DFT results

Rb2MgB2O5 (C2) by r²SCAN+U, scaled to measurement → Mn²⁺ emission energy (r2SCAN+U) 2.13 eV
ordered CaSn₀.₅Ge₀.₅SiO₅ (P1̄) by r²SCAN+U, scaled to measurement → Mn²⁺ emission energy (r2SCAN+U) 2.06 eV